Computed values

compound  symmetry  case  functional  remark  result  lab value
wurtzite-stannite CZTS  -  (210) face, top layer Cu<sub>2</sub>ZnSnS<sub>4</sub>, then Cu<sub>2</sub>ZnSnS<sub>4</sub>, from the bulk band edges  HSE06  -  surface ionization energy 5.87 eV  Cu2ZnSnS4 (I-4): surface ionisation energy 5.28 eV (single crystal, XPS)
ScVNi<sub>2</sub>Sn<sub>2</sub>  R3m, No. 160  -  r²SCAN  -  energy of formation -0.45 eV/atom  -
FeNi<sub>2</sub>RhN  P4/mmm, No. 123  -  r²SCAN  -  mean interband ε2 from 800 to 2500 nm 34  -
La<sub>5</sub>Bi<sub>4</sub>S  Immm, No. 71  -  r²SCAN+rVV10  -  interband ε2 (3 eV) 11; interband ε2 (5 eV) 9.5  -
CaMg2Te3  Immm  -  PBEsol  -  transverse speed of sound in a polycrystal 2.431 km/s; elastic Debye temperature 265.8 K  -
CdMo6Se8  R-3  -  r²SCAN  -  nearest neighbours (Mo–Se) 2.53 Å; nearest neighbours (Cd–Se) 2.58 Å  -
chalcopyrite ZnGeP2  I-42d  -1.5% biaxial strain in the (001) plane, other dimensions held  r²SCAN  -  lowest optical phonon at the zone centre (negative if imaginary) 99.53 cm⁻¹; mean electronic relative permittivity 10.44; long-wavelength refractive index (mean over directions) 3.232  unstrained ZnGeP2 (chalcopyrite, I-42d): electronic permittivity 10.07, refractive index 3.1 (mid-infrared)
Fe<sub>4</sub>Ni<sub>7</sub>Cu  P-1, No. 2  -  r²SCAN  -  plasma frequency 5.90 eV; rms Fermi velocity 4.55 ×10⁵ m/s; resistivity times mean free path 10.1 ×10⁻¹⁶ Ω m²; lowest plasma frequency 5.79 eV; highest plasma frequency 5.97 eV; resistivity times mean free path along best axis 9.11 ×10⁻¹⁶ Ω m²  -
ferroelectric orthorhombic hafnium oxide  -  Zr<sub>Hf</sub>–Al<sub>Hf</sub>  HSE06  -  binding energy (positive if they attract) (Al_Hf(0) + Zr_Hf(0) → Al_Hf–Zr_Hf(0)) 0.01 eV; binding energy (positive if they attract) (Al_Hf(-1) + Zr_Hf(0) → Al_Hf–Zr_Hf(-1)) 0.02 eV  -
Co<sub>4</sub>Ga<sub>3</sub>Ge  P4/mmm, No. 123  -0.5% [110] uniaxial strain  r²SCAN  -  volume 11.7 Å³/atom  -
W<sub>5</sub>Cu  Cmmm, No. 65  -  PET-OMat-S (machine-learned potential)  -  bulk modulus 253 GPa  -
La<sub>3</sub>RhGa<sub>3</sub>Sn<sub>2</sub>  P-62m, No. 189  -  r²SCAN  -  elastic constant (C11) 85.2 GPa; elastic constant (C12) 46.7 GPa; elastic constant (C13) 44.7 GPa; elastic constant (C33) 130 GPa; elastic constant (C44) 54.9 GPa  -
Y<sub>4</sub>Mg<sub>3</sub>Fe  P4/mmm, No. 123  -  r²SCAN  -  field gradient Vzz (Fe) 7.76 ×10²¹ V/m²; field gradient's asymmetry (Fe) 0.00  -
BaPdAuGa<sub>2</sub>  P4/nmm, No. 129  -  r²SCAN  -  resistivity times mean free path along worst axis 40.2 ×10⁻¹⁶ Ω m²  -
LaPt<sub>4</sub>Ga  P-6m2, No. 187  -  r²SCAN  -  states at Fermi level with spin-orbit coupling 0.48 per eV per atom  -
Cs<sub>2</sub>TlTiCl<sub>6</sub>  P-1, No. 2  -  r²SCAN+U+rVV10  -  sizes of spin moments (with spin-orbit coupling, Ti) 0.83 μB; net spin moment (with spin-orbit coupling) 1.00 μB per formula unit  -
Sr2YScAg2Se6  Cm  -  r²SCAN  -  volume 25.4 Å³/atom  -
Li<sub>4</sub>Sr<sub>3</sub>Si<sub>2</sub>N<sub>6</sub>  C2/m, No. 12  -  r²SCAN  -  strongest infrared line 813 cm-1; strongest infrared line's intensity 2561 km/mol; total infrared intensity 12957 km/mol; highest polar longitudinal frequency 913 cm-1  -
BaGa2B2O7  Cmcm  (111) surface, ending in half a plane of O over GaB, O, O, half a plane of O and BO, from the bulk band edges  r²SCAN  -  surface ionization energy 7.77 eV  -
BeZn<sub>3</sub>O<sub>4</sub>  P-4m2, No. 115  -  r²SCAN+D3(BJ)  -  lowest optical phonon at the zone centre (negative if imaginary) 94.20 cm⁻¹; mean electronic relative permittivity 3.951; long-wavelength refractive index (mean over directions) 1.988  -
YAl2N3  Cmc21  -  HSE06  -  calculated smallest direct gap 3.547 eV  -
AgBi<sub>3</sub>O<sub>2</sub>(PO<sub>4</sub>)<sub>2</sub>  P1, No. 1  Sr<sub>Ag</sub>  r²SCAN with HSE06 band edges  -  emission width at 300 K (hole capture at charge 0) 0.66 eV  -
a-Ge<sub>42</sub>Te<sub>58</sub>  -  -  r²SCAN+rVV10  a learned potential made the glass  harmonic heat capacity (100 K) 0.189 J/(g K); harmonic heat capacity (150 K) 0.213 J/(g K); harmonic heat capacity (200 K) 0.223 J/(g K); harmonic heat capacity (250 K) 0.229 J/(g K); harmonic heat capacity (300 K) 0.232 J/(g K); harmonic heat capacity (400 K) 0.235 J/(g K)  -
CdAsS2Br  C2/m  -  r²SCAN  -  volume 24.2 Å³/atom  -